[HSE06+SOC] In₀.₂₅Al₀.₇₅As₀.₁₈₇₅P₀.₈₁₂₅/In₀.₅Ga₀.₅As₀.₁₂₅P₀.₈₇₅, pseudomorphic on GaAs(110): CBO (In₀.₅Ga₀.₅As₀.₁₂₅P₀.₈₇₅ relative to In₀.₂₅Al₀.₇₅As₀.₁₈₇₅P₀.₈₁₂₅) = 0.060 eV, VBO (In₀.₂₅Al₀.₇₅As₀.₁₈₇₅P₀.₈₁₂₅ relative to In₀.₅Ga₀.₅As₀.₁₂₅P₀.₈₇₅) = -0.381 eV, theoretical band gap Eg of In₀.₂₅Al₀.₇₅As₀.₁₈₇₅P₀.₈₁₂₅ = 2.114 eV, theoretical band gap Eg of In₀.₅Ga₀.₅As₀.₁₂₅P₀.₈₇₅ = 1.793 eV
[r2SCAN+rVV10] ScHBrCl (space group P6₃mc): hole eff. mass (ab plane) = 1.7 m_0, hole effective mass along [001] = 0.84 m_0
[r2SCAN with HSE06's shift] amorphous Ge–Te–Se (15 at.% Ge, 18 at.% Te and 67 at.% Se) (remark: a learned potential made the glass; this method failed a lab check: Tauc gap, between like materials): theoretical optical band gap Eg from the Tauc plot = 1.234 eV
[DFT-r2SCAN] CsK2IrO4 (space group I4/mmm): net magnetization = 0.00 μB per atom
[DFT-HSE06] CdZn₄S₃Te₂ (010) surface (space group Imm2), d_slab = 8.1 Å: surface EA = 3.55 eV
[DFT-r2SCAN] CaLa₂Y₄ (space group R3̄m): N(EF) = 0.85 per eV per atom
[DFT-r2SCAN] FrPaF₆ (space group R3̄): energy above the convex hull = 0.0 meV/atom, calculated density = 5.80 g/cm3, ΔHf (incl. SOC) = -3.862 eV atom⁻¹
[r2SCAN+rVV10 with HSE06 band edges] Bi₂Se₃(0001) [R3̄m] with a CdCN₂(011̄2) [R3̄m] overlayer: VBO (CdCN₂ relative to Bi₂Se₃) = 0.44 eV
[vdW-DF-cx] Bi₃TeS₂ (space group P3̄m1): ΔEf = -0.27 eV atom⁻¹
[r2SCAN with HSE06 band edges] Mg₂HgCdS₄ (space group I4̄2m), Li_Hg defect: (0/-) acceptor level above the valence band = 0.59 eV, (0/-) acceptor level below the conduction band = 1.99 eV
[r2SCAN+SOC] Ge₂S₃ (space group Pnma) (remark: The undoped crystal's own electrons and holes change the coefficient by 10 μV/K or more up to 10¹⁹ per cm³ at 600 K and up to 10¹⁹ at 900 K, and the second set's often at heavier doping and lower temperature too. Those values, of which some even have their sign reversed, hang on the gap, and on giving electrons and holes the same relaxation time. r2SCAN usually makes a gap too narrow. HSE06 gives these bands a gap of 0.99 eV): Seebeck coefficient along c at zero doping and T = 300 K = -177 μV K⁻¹, Seebeck coefficient along c at zero doping and T = 600 K = -170 μV K⁻¹, Seebeck coefficient along c at zero doping and T = 900 K = -161 μV K⁻¹
[DFT-r2SCAN] MnNi₅Rh₄ (space group C2/m): ΔEf = -0.04 eV atom⁻¹
[DFT-r2SCAN] Rb₂CsKAg₄S₄ (space group C2/m), +1% isotropic strain within the (100) plane: lowest zone-center optical phonon frequency (negative if imaginary) = 46.56 cm^-1
[DFT-HSE06] BaCaMgSbAs (space group Cmc2₁): theoretical direct gap Eg^dir = 1.42 eV, theoretical band-gap energy (incl. SOC) = 1.02 eV, theoretical direct band gap with SOC = 1.33 eV
[PET-MAD, harmonic, on a structure that the potential relaxed and DFT didn't] CuInZrTe₄ (space group P3m1): wavenumber of the lowest-lying q = 0 optical phonon computed with an ML potential (negative for an unstable mode) = 22 cm^-1, ω_max(Γ) (MLIP, no LO-TO splitting) = 208 cm^-1, lowest cell-doubling zone-boundary phonon frequency (MLIP, imaginary modes shown as negative) = 9 cm^-1, MLIP minimum phonon frequency ω_min (negative if imaginary, otherwise 0) = 0 cm^-1, phonon ω_max (MLIP) = 208 cm^-1, average vibrational frequency calculated with a machine-learned force field = 116 cm^-1
[r2SCAN+rVV10] Mg₄Si₂O₇(OH)₂·H₂O (101) surface (space group Imm2): surface energy σ = 0.86 J/m2
[r2SCAN+rVV10] monolayer WSe2 on Sn(101): work of adhesion W_adh for rigid separation = 0.360 J/m2, equilibrium interlayer distance deq = 3.191 Å, contact work function = 4.364 eV, E_vac(with sheet) − E_vac(without sheet) = 0.071 eV
[DFT-r2SCAN] Ca₂AgZn (space group Amm2): electric field gradient Vzz at Ag = 6.00 ×10²¹ V/m², Ag quadrupolar asymmetry parameter ηQ = 0.90, electric field gradient Vzz at Zn = 3.02 ×10²¹ V/m², Zn quadrupolar asymmetry parameter ηQ = 0.23, Zn quadrupolar coupling magnitude = 8.91 MHz, highest-frequency Zn NQR line = 2.65 MHz
[r2SCAN+rVV10] Rb3In10Sb7 (space group Cc): net magnetization = 0.00 μB per atom
[DFT-r2SCAN] BeP₂ (space group P4₁2₁2): energy above the convex hull = 22 meV/atom, cohesive energy Ec = 3.90 eV atom⁻¹, calculated density = 2.39 g/cm3 [experimental value: BeP2 (phase not stated): density 2.49 g/cm³]
[DFT-r2SCAN] Rb₂CmO₃ (space group C2/m): Cm spin moment magnitude (with SOC) = 5.66 μ_B, O spin moment magnitude (with SOC) = 0.13 μ_B, total spin moment M_spin with spin–orbit coupling (SOC) = 5.83 μB per formula unit
[r2SCAN+U] Sm₂MnTiO₆ (space group P2₁/c) (remark: 4f levels left out): energy above the convex hull = 0.0 meV/atom, calculated density = 6.82 g/cm3, net magnetisation without the 4f contribution = 0.00 μB per formula unit
[DFT-r2SCAN] Sc₃Rh₄ (space group R3̄): average volume per atom = 16.0 A^3/atom
[DFT-r2SCAN] CuIn₃S₄ (101̄1) surface (space group R3m) (remark: perhaps lowered by a distortion): surface energy σ = 0.33 J/m2
[DFT-HSE06] C₄₀H₂₄N₆O₈Zn₂ (space group P1̄): theoretical direct gap Eg^dir = 3.69 eV, theoretical band-gap energy (incl. SOC) = 3.58 eV
[DFT-r2SCAN] CuAg₄ (space group P4/nmm): Im ε_inter at ħω = 0.5 eV = 12, Im ε_inter at ħω = 0.75 eV = 7.8, Im ε_inter at ħω = 1 eV = 3.2, Im ε_inter at ħω = 1.25 eV = 1.5, Im ε_inter at ħω = 1.5 eV = 1.3, Im ε_inter at ħω = 2 eV = 1.3
[DFT (LDA)] CsZnAs (space group P-6m2): incompressibility = 38 GPa
[BLYP] HfSiC₂ (space group Pmc2₁), -3.6% isotropic strain within the (001) plane: theoretical VBM–CBM gap = 0.62 eV
[DFT-r2SCAN] X1-Lu₂SiO₅, absolute temperature 300 K: κL along a in a single 100 nm grain = 2.0 W m-1 K-1, κL along b in a single 100 nm grain = 3.1 W m-1 K-1, intragrain lattice thermal conductivity along c for a grain size of 100 nm = 2.8 W m-1 K-1
[r2SCAN+SOC] ScMgAu₂ (space group P4/mmm): DOS near EF (about ±0.2 eV) = 0.471 states/eV per atom
[DFT-r2SCAN] LaY₄Al₅ (space group P4/mmm): La 5d PDOS per atom integrated over occupied states = 2.3, normalized first moment of the occupied La 5d projected density of states about EF = -1.96 eV, La 4f PDOS per atom integrated over occupied states = 0.2, normalized first moment of the occupied La 4f projected density of states about EF = -1.11 eV, Y 4d PDOS per atom integrated over occupied states = 2.2, normalized first moment of the occupied Y 4d projected density of states about EF = -2.14 eV
[DFT-HSE06] orthorhombic YF₃: theoretical VBM–CBM gap = 10.26 eV